| formula | space group | case | theory | remark | surface electron affinity [eV] |
|---|---|---|---|---|---|
| orthorhombic Ca₂CdAs₂(110) surface | Cmc2₁, #36 | 12.4 Å film | r²SCAN | - | 2.34 |
| K6MgO4 | P63mc | (21-30) surface, ending in K over K (out of KMgO), K, half a plane of O, half a plane of O, 2 K, half a plane of O, MgO (out of KMgO) and K, from the bulk band edges | r²SCAN | The ionisation energy lies outside the usual range, so it may be wrong | -0.56 |
| orthorhombic CuRhSnS₄(001) surface | Imma, #74 | Cu termination above Rh₂S₄, from the bulk band edges | r²SCAN | - | 4.61 |
| hexagonal La₃CoGaS₇(11-20) surface | P6₃, #173 | half a plane of S termination above half a plane of Co₂Ga₂S₂, half a plane of S, La, 2 S, S, LaS, La, La, LaS, S, 2 S, La and 2 S, from the bulk band edges | HSE06 | - | 3.49 |
| tetragonal MgHg₄S₅(1110) surface | I-4m2, #119 | MgHg₄S₅ termination above MgHg₄S₅, from the bulk band edges | r2SCAN+rVV10 | - | 5.50 |
| CsMgCl3·6H2O | C2/c | (001) surface, ending in half a plane of CsCl2 over H, from the bulk band edges | r²SCAN | - | 1.62 |
| orthorhombic Sb₂SeS₂(010) surface | Pnma, #62 | Sb₂SeS₂ termination above Sb₂SeS₂, from the bulk band edges | HSE06 | - | 3.93 |
| trigonal In₂Ga₂AsSb₃(11-20) surface | P3m1, #156 | 6.6 Å film | HSE06 | - | 4.18 |
| tetragonal Ba₃ZrS₅(110) surface | I4/mcm, #140 | BaS₂ termination above Ba₂Zr₂S₄, from the bulk band edges | r2SCAN+rVV10 | - | 2.76 |
| orthorhombic BaMg₂Se₃(001) surface | Immm, #71 | Mg termination above Se, from the bulk band edges | r2SCAN+rVV10 | - | 3.11 |
| orthorhombic Ba₂HgAsBi(110) surface | Cmc2₁, #36 | 9.2 Å film | mTASK | - | 0.75 |
| triclinic SrV₄O₁₀(010) surface | P-1, #2 | VO₂ termination above O, from the bulk band edges | r2SCAN+U | - | 4.60 |